DFT results

According to r2SCAN meta-GGA, a random alloy of GdTa0.25Nb0.75O4 (C2/c) has a site-averaged size of the atomic-sphere spin moment on gadolinium of 6.88 μB.
At the r²SCAN+rVV10 with HSE06 band edges level, P63/mmc AlTi4N3(0001) on Pnma GdGaO3(110) (remark: this method failed a lab check: a barrier's change between two metals on one substrate; 4f levels left out) shows an E<sub>c</sub> − E<sub>F</sub> at the interface of 2.07 eV and an E<sub>F</sub> − E<sub>v</sub> at the interface of 3.75 eV.
According to r2SCAN meta-GGA, Ba<sub>3</sub>CaPdO<sub>6</sub> (R-3c) has a NN Pd–O separation of 2.06 Å, a NN Ca–O separation of 2.35 Å and a NN Ba–O separation of 2.69 Å.
At the r²SCAN and r²SCAN+rVV10 level, MgCdSeS (R3m) shows a largest electro-optic tensor element r<sub>ij</sub> of 1.97 pm/V, a maximum n³r of 21.9 pm/V and a largest n³r divided by the dielectric constant along the field of 2.80 pm/V.